First-principles data

When In₆P₅As (space group Cm) is calculated with optB88-vdW, the unit cell volume (24 atoms) is 658.1 Å³.